{"formula": "rhombohedral In27AgAs27I", "sg": "R3", "xc": "HSEsol", "calculated band gap [eV]": 0.34}